Simulation summary

## K2NaAs7 (space group Cc)
DFT-r2SCAN results
net magnetic moment: 0.00 μB/formula unit

## Mg4CdS5 (space group R3m)
DFT-r2SCAN results
net magnetic moment: 0.00 μB/formula unit

## BaCrF8 (space group P-1, No. 2)
r2SCAN+rVV10 results
net magnetic moment: 1.21 μB/formula unit

## PtNi4 (space group I4/m, No. 87)
PBEsol+SOC results
net magnetic moment: 2.78 μB/formula unit

## zinc blende gallium monoarsenide (space group F-43m, No. 216)
DFT-HSE06 results
net magnetic moment: 0.00 μB/formula unit

## Ta2TeSe2 (space group P2_1/m, No. 11)
r2SCAN+rVV10 results
net magnetic moment: 0.00 μB/formula unit

## VMnIn2 (space group F-43m)
rSCAN results
remark: another spin order may be lower
net magnetic moment: 7.32 μB/formula unit

## BaIn2H2 (space group P-3m1, No. 164)
DFT-r2SCAN results
net magnetic moment: 0.00 μB/formula unit

## HfBeZn (space group P-6m2, No. 187)
DFT-r2SCAN results
net magnetic moment: 0.00 μB/formula unit

## Ta3Ni6C2 (space group I4/mmm)
DFT-r2SCAN results
net magnetic moment: 0.00 μB/formula unit

## K4ZrTe4 (space group P2_1/c, No. 14)
DFT-r2SCAN results
net magnetic moment: 0.00 μB/formula unit

## Fe3N4 (space group Fd-3m)
DFT-r2SCAN results
remark: another spin order may be lower
net magnetic moment: 3.49 μB/formula unit

## NbVS2Se2 (space group P-3m1)
DFT-HSE06 results
remark: another spin order may be lower
net magnetic moment: 1.62 μB/formula unit

## Cu5ZnGa4 (space group P4/mmm, No. 123)
DFT-r2SCAN results
net magnetic moment: 0.00 μB/formula unit

## β-iron monoboride (space group Pnma, No. 62)
DFT (LDA) results
net magnetic moment: 1.12 μB/formula unit

## MnFe3B4 (space group C2/m, No. 12)
DFT-r2SCAN results
remark: another spin order may be lower
net magnetic moment: 8.24 μB/formula unit

## MoPd2 (space group P6_3/mmc, No. 194)
DFT-r2SCAN results
net magnetic moment: 0.00 μB/formula unit

## dipotassium ferrate (space group P-3m1, No. 164)
DFT-r2SCAN results
net magnetic moment: 0.00 μB/formula unit

## CuMg4Ni2O8 (space group P-1, No. 2)
r2SCAN+U results
net magnetic moment: 0.00 μB/formula unit

## alpha-NaVO3 (space group C2/c)
PBE+U results
net magnetic moment: 0.00 μB/formula unit

## Fe4CoGe2 (space group R-3m, No. 166)
BEEF-vdW results
net magnetic moment: 8.72 μB/formula unit

## Co3Sn4 (space group R-3m)
DFT-PBEsol results
remark: other calculations of this phase find no net moment
net magnetic moment: 1.42 μB/formula unit

## sodium hexathiohypodiphosphate (space group C2/m, No. 12)
DFT-HSE06 results
net magnetic moment: 0.00 μB/formula unit

## helvite (Be3Mn4Si3O12S)
LAK results
remark: not the ground state
net magnetic moment: 20.00 μB/formula unit

## Ca2IrN (space group Cmcm, No. 63)
DFT (LDA) results
net magnetic moment: 0.00 μB/formula unit

## TlCu2VO5 (space group P4mm, No. 99)
r2SCAN+U+rVV10 results
net magnetic moment: 0.00 μB/formula unit

## Pu2N2F (space group C2/m)
DFT-r2SCAN results
net magnetic moment: 9.0 μB/formula unit

## LaZrO2 (space group P1, No. 1)
DFT-r2SCAN results
net magnetic moment: 0.00 μB/formula unit

## Tl2HfI6 (space group P2_1/c, No. 14)
r2SCAN+rVV10 results
net magnetic moment: 0.00 μB/formula unit

## silver metaniobate (space group R3c, No. 161)
LAK results
net magnetic moment: 0.00 μB/formula unit

## zircon-type holmium chromate(V)
r2SCAN+U results
remark: 4f moments left out
net magnetic moment: 1.00 μB/formula unit

## FeGe3Se2Te2 (space group Cm)
DFT-PBEsol results
remark: not the ground state
net magnetic moment: 3.65 μB/formula unit